First-principles data

CrOCl in Pmmn by BLYP (remark: it relaxed far from the starting structure) -> spin moment per Cr atom 2.43 Bohr magnetons
spinel Cr2CdSe4 by HSEsol -> spin moment per Cr atom 3.00 Bohr magnetons